Simulation summary

CsLiO [Cmce] by r2SCAN+rVV10 → principal component of the electric field gradient at the cesium site -1.60 ×10²¹ V/m², asymmetry parameter η of the Cs EFG tensor 0.72, modulus of the cesium nuclear quadrupole coupling e²Qq/h 0.133 MHz, highest NQR transition frequency for Cs 0.027 MHz, principal component of the electric field gradient at the lithium site 0.56 ×10²¹ V/m², asymmetry parameter η of the Li EFG tensor 0.20
TmMnO3 [Pnma] by r2SCAN+U → shear modulus 79.8 GPa, elastic modulus 209 GPa, Poisson's ratio 0.31, theoretical density 8.20 g/cm^3, bulk modulus 183 GPa, Ranganathan–Ostoja-Starzewski anisotropy index 0.25
barium manganese niobate [P$\bar{3}$m1], T/K = 600 by r2SCAN+U → size of cubic forces relative to harmonic forces in per cent for classical thermal motion 21, four-phonon percentage of the total scattering rate of heat-carrying phonons 17, 100 × κ$_{C}$/(κ$_{P}$ + κ$_{C}$) 36
Ra$_{3}$Ge$_{2}$B$_{6}$O$_{16}$ [P$\bar{1}$] by DFT-r2SCAN → distance to the convex hull 0.0 meV/atom, cohesive energy 6.16 eV per atom, theoretical density 5.67 g/cm^3, formation energy with SOC -2.651 eV per atom
Ba$_{2}$InPaO$_{6}$ [Fm$\bar{3}$m] by DFT-r2SCAN → avg. Bader vol. (Ba) 24.0 Å^3, avg. Bader vol. (In) 11.2 Å^3, avg. Bader vol. (Pa) 14.9 Å^3, avg. Bader vol. (O) 14.5 Å^3
stannite copper cadmium germanium sulfide, T/K = 300 by DFT-r2SCAN → lattice thermal conductivity along the a axis 5.5 W/mK, lattice thermal conductivity along the b axis 5.5 W/mK, κ$_{L}$ along c 4.1 W/mK
Al2C [P-3m1] by DFT-r2SCAN → nearest-neighbour Al–C distance 2.06 Å
C$_{12}$H$_{16}$BN$_{6}$NaS$_{3}$ [P$\bar{1}$] by r2SCAN + spin-orbit coupling → VB spin splitting 0.00 meV, valence-band linear Rashba/Dresselhaus spin-splitting coefficient 0.00 eV Å, CB spin splitting 0.00 meV, conduction-band spin-splitting constant α 0.00 eV Å